Computed values

Q: What does DFT-PBE give for LaBrCl2 (Pm)?
A: The volume of the conventional unit cell (Z = 2) is 231.8 Å³.

Q: What does DFT-PBEsol give for NbTiSi (I4/mmm)?
A: The conventional cell volume (Z = 4) is 185.0 Å³.

Task: estimate the DFT-PBE result for the Ti-Ta-Co compound TiTa2Co9 (Cmmm).
Answer: volume of the unit cell (24 atoms) 283.1 Å³ and volume per atom 11.80 Å³

Q: What does CHGNet 0.3.0 (machine-learned potential) give for LaCoO3 (R-3c)?
A: The volume of the unit cell (hexagonal axes, Z = 6) is 357.4 Å³.

Task: estimate the r²SCAN+D3(BJ)-ATM result for C10H8N2S (P-1).
Answer: volume of the unit cell (Z = 2) 427.4 Å³ and volume per atom 10.18 Å³

Q: What does MACE-MPA-0 (machine-learned potential) give for 9R Li (R-3m)?
A: The cell volume (hexagonal axes, 9 atoms) is 179.7 Å³ and the volume per atom is 19.97 Å³.

Task: estimate the MACE-MPA-0 (machine-learned potential) result for the silver indium antimonide AgInSb (P4/nmm).
Answer: volume of the conventional unit cell 158.8 Å³ and number of formula units Z 2

Task: estimate the MS2 result for the potassium palladium selenide K2PdSe10 (Pbam).
Answer: cell volume 1566 Å³ and number of atoms in the cell 52